First-principles data

compound, symmetry, theory, remark, result
tetragonal VAu5As, "P4/mmm, #123", r2SCAN, not the ground state, conventional cell volume (7 atoms) 129.6 Å³; volume per atom 18.51 Å³
orthorhombic seleninyl fluoride (SeOF2), "Pca2_1, #29", r²SCAN+D3(BJ), -, conventional cell volume 245.0 Å³; number of atoms in the cell 16
orthorhombic ordered CsSnCl2.5I0.5, "Amm2, #38", PBEsol, -, conventional cell volume (20 atoms) 715.3 Å³
CsMg4P3, P4/mmm, r2SCAN, -, conventional cell volume 202.1 Å³; number of formula units Z 1
tetragonal MoPt3, "I4/mmm, #139", HSE06, -, conventional cell volume (8 atoms) 119.7 Å³; volume per atom 14.96 Å³
CuZn2GaS4, I-4, r2SCAN, -, conventional cell volume (Z = 2) 305.0 Å³
tetragonal LaTi2Mn3, "P4/mmm, #123", r2SCAN, doubtful, conventional cell volume (6 atoms) 113.4 Å³; volume per atom 18.90 Å³
rhombohedral Fe4CoGa2, "R-3m, #166", r2SCAN, -, conventional cell volume (hexagonal axes) 254.5 Å³; number of formula units Z 3; volume per atom 12.12 Å³
orthorhombic BaGa2Se4, "Cccm, #66", r2SCAN, -, conventional cell volume (28 atoms) 823.5 Å³; volume per atom 29.41 Å³
La2Ir4GeSi3, P-4m2, N12, -, conventional cell volume 173.1 Å³; number of formula units Z 1
orthorhombic In4TeS, "Amm2, #38", HSE06, -, conventional cell volume 342.7 Å³; number of formula units Z 2
HfRu2B2, I4/mmm, r²SCAN+rVV10, -, conventional cell volume (10 atoms) 119.4 Å³
orthorhombic bismuth scandate (BiScO3), "Pnma, #62", CHGNet 0.3.0 (machine-learned potential), -, conventional cell volume (Z = 4) 268.2 Å³
monoclinic Tm3ScTe6, "C2/m, #12", PBE0, -, conventional cell volume 648.8 Å³; number of formula units Z 2; volume per atom 32.44 Å³
trigonal CsCaBiBr6, "P-31c, #163", PET-MAD-S 1.6 (machine-learned potential), -, conventional cell volume 780.9 Å³; number of atoms in the cell 18
orthorhombic MoReB, "Fmmm, #69", r2SCAN, -, conventional cell volume (24 atoms) 282.5 Å³
tetragonal CuPdO2, "P4_2/mmc, #131", r²SCAN+U+rVV10, -, conventional cell volume (16 atoms) 185.0 Å³; volume per atom 11.56 Å³
tetragonal ordered BaCl0.4Br1.6, "P4/n, #85", r²SCAN+rVV10, -, conventional cell volume 1029 Å³; number of atoms in the cell 30
MgSnF6, R-3, SevenNet-0 (machine-learned potential), -, conventional cell volume (hexagonal axes) 353.9 Å³; number of atoms in the cell 24
tetragonal TiNiCuSi2, "I-4m2, #119", HSE06, -, conventional cell volume (10 atoms) 129.9 Å³
tetragonal In2PN, "P-4m2, #115", PBEsol, -, conventional cell volume 81.85 Å³; number of atoms in the cell 4
orthorhombic Ba3SiO, "Pnma, #62", r²SCAN+rVV10, -, conventional cell volume (Z = 4) 608.1 Å³; volume per atom 30.40 Å³
orthorhombic YbMgAu, "Pnma, #62", r2SCAN, -, conventional cell volume 272.6 Å³; number of atoms in the cell 12
NaPdTl2, P4/mmm, r2SCAN, -, conventional cell volume (Z = 1) 91.96 Å³
tetragonal LaAu2Ga2, "P4/nmm, #129", r2SCAN, -, conventional cell volume 208.3 Å³; number of formula units Z 2; volume per atom 20.83 Å³
orthorhombic silver thiogallate (AgGaS2), "Pmn2_1, #31", r2SCAN, -, conventional cell volume (Z = 2) 174.5 Å³
hexagonal Sc5Sb3, "P6_3/mcm, #193", PBEsol, -, conventional cell volume (16 atoms) 353.1 Å³
tetragonal Li2SrPaF8, "I-4, #82", r2SCAN, -, conventional cell volume 320.6 Å³; number of formula units Z 2
tetragonal Cu2CdSiSe4, "I-42m, #121", r²SCANh, -, conventional cell volume 357.6 Å³; number of atoms in the cell 16
hexagonal ZrTiN2, "P-6m2, #187", PBEsol, -, conventional cell volume 42.21 Å³; number of formula units Z 1
La2ScAgO, P4/mmm, r2SCAN, -, conventional cell volume (5 atoms) 116.2 Å³
trigonal Bi2Te, "P-3m1, #164", r²SCAN+rVV10, -, conventional cell volume (9 atoms) 314.9 Å³